Calculations on orthorhombic SrSn (010) on rhombohedral Ba3Nb2O8 (0001) with r²SCAN+rVV10 (remark: this method failed a lab check: work of separation) yield a W_sep of 0.72 J m-2.

Calculations on a-Ge19S32Se49 with r²SCAN+rVV10 (remark: a learned potential made the glass; this method failed its lab check; its conductivities tend to be low) yield an Allen-Feldman thermal conductivity at 600 K of 0.129 W/(m·K).

With DFT (r2SCAN), we obtain for HfNb4 (C2/m) an elastic Debye temperature θ_D of 218.2 K.

With DFT-PBEsol, we obtain for Ag2ZnF4 (Aem2) a crystallographic density D_x of 5.621 g/cm³, a ⟨d_NN⟩ of 2.028 Å, a lattice parameter a of 7.164 Å, a b-axis lattice constant of 6.288 Å, a c of 9.368 Å and a mean distance between the F site and its first-shell neighbors of 2.078 Å.